Simulation summary

6R-PbI2 (R-3m); r2SCAN+rVV10; lead 6s occupation number per atom: 2.0; occupied Pb 6s band centre relative to the VBM: -6.92 eV; lead 6p occupation number per atom: 1.6; iodine 5p occupation number per atom: 5.3; occupied I 5p band centre relative to the VBM: -1.57 eV
SrAgAsO₄ (Cmcm, No. 63); DD-RSH-CAM; computed band gap E_g: 5.1 eV
Ni₂PdF₈ (C2/m, No. 12); r2SCAN+U; second-order elastic constant C11: 149 GPa; second-order elastic constant C12: 40.1 GPa; second-order elastic constant C13: 55.4 GPa; second-order elastic constant C22: 186 GPa; second-order elastic constant C23: 51.9 GPa; second-order elastic constant C33: 146 GPa
TiPdAuAl (F4̄3m, No. 216); DFT (r2SCAN); Fermi-level density of states g(E_F) in the presence of SOC: 0.56 per eV per atom
ferroelectric LiTaO₃ (R3c, No. 161), interstitial H atom (Hᵢ); DD-RSH-CAM; (1+/1-) charge transition level above the VBM: 5.53 eV; (1+/1-) charge transition level below the CBM: 1.16 eV
BiSb₃S₄Te₂ (Cm, No. 8), +1% axial strain in the [010] direction; r2SCAN+D3(BJ); V/N: 28 Å^3/atom
Hf₄Mn (I4/m, No. 87); DFT (r2SCAN); DOS near E_F (about ±0.2 eV): 0.846 states/eV per atom
RbHfF5 (Cmce), interstitial Rb; r2SCAN with HSE06 band edges (remark: further charges may be stable); zero-phonon line energy E_ZPL for capture of a hole by the defect with charge 0: 7.39 eV; relaxation energy for hole capture in charge state 0: 1.58 eV; average phonon energy for hole capture in charge state 0: 54 meV; crossing-point barrier for nonradiative multiphonon hole capture by the center in charge state 0: 5.35 eV; E_em (radiative h⁺ capture, initial charge 0): 5.81 eV; FWHM at 300 K of the luminescence from hole capture by a centre of charge 0: 0.78 eV
V₂W₂B₃C (Cm, No. 8); SCAN (remark: doubtful: it includes the strain energy of another functional's geometry); ΔE_mix vs. Amm2 VWB₂ and Amm2 VWC₂: 119.6 meV/atom
In2Se3-oct/ZrSeS vdW heterojunction; r2SCAN+rVV10 with HSE06 band edges (remark: this method failed a lab check: barrier for holes); VBO (bottom layer − the top layer): 0.657 eV
La₂O₂Se(011̄1) (P3̄m1) deposited on LaCuO₂(011̄2) (R3̄m); r2SCAN+rVV10 with HSE06 band edges; VBO (film − the substrate): 0.724 eV; CBO (film − the substrate): 0.169 eV
SrHgI₂ (R3̄m, No. 166); r2SCAN+rVV10; avg. Bader charge (Sr): 1.53 e; avg. Bader charge (Hg): -0.02 e; avg. Bader charge (I): -0.76 e
BaTb₂S₄ (Pnma, No. 62), S self-interstitial (Sᵢ); r2SCAN+rVV10 with HSE06 band edges (remark: further charges may be stable; 4f levels left out); (2+/0) charge transition level above the VBM: 0.31 eV; (2+/0) charge transition level below the CBM: 2.27 eV; (0/2-) charge transition level above the VBM: 2.09 eV; (0/2-) charge transition level below the CBM: 0.49 eV
Ge₃As₄ (P4̄3m, No. 215); DFT (r2SCAN); electronic part of the relative permittivity (ε_el): 16.7; lattice contribution to the permittivity ε_latt: 1.18; refractive index: 4.09; optical anisotropy Δn: 0.000; electronic zero-frequency reflectivity R(0): 0.369; electronic polarizability α_e: 32.7 Å³ per formula unit
La₃CoSi₃ (C2/m, No. 12); DFT (r2SCAN); DOS at the Fermi level: 0.53 per eV per atom
Ba3Ca3As4P2 (P-62m); r2SCAN+rVV10; avg. Bader charge (Ba): 1.29 e; avg. Bader charge (Ca): 1.43 e; avg. Bader charge (As): -1.35 e; avg. Bader charge (P): -1.39 e